First-principles data

formula  space group  method  ħω_p [eV]  r.m.s. Fermi speed [×10⁵ m/s]  λ × ρ<sub>0</sub> [×10⁻¹⁶ Ω m²]  min. plasma freq. [eV]  maximum Drude plasma frequency [eV]  ρλ product along the best axis [×10⁻¹⁶ Ω m²]
NbV<sub>2</sub>MoTe<sub>8</sub>  Pmm2, No. 25  r2SCAN+rVV10  1.00  1.84  102  0.79  1.29  61.5